Computed values

At the HSE06 level, monoclinic BaS4Sn3 [Pm] shows a calculated least direct gap of 1.31 eV.